Computed values

We ran r2SCAN meta-GGA on copper nickel sulfide (CuNiS2) (I-42d) and found that its field gradient Vzz (Cu) is 1.63 ×10²¹ V/m², its field gradient's asymmetry (Cu) is 0.00, its quadrupole coupling size (Cu) is 8.67 MHz, its highest NQR line (Cu) is 4.33 MHz, its field gradient Vzz (Ni) is -0.44 ×10²¹ V/m² and its field gradient's asymmetry (Ni) is 0.00.
We ran r²SCAN+rVV10 on thallium yttrium indium iodide (TlYIn2I6) (R3) and found that its field gradient Vzz (Tl) is 5.46 ×10²¹ V/m², its field gradient's asymmetry (Tl) is 0.00, its field gradient Vzz (Y) is -0.065 ×10²¹ V/m² and its field gradient's asymmetry (Y) is 0.00.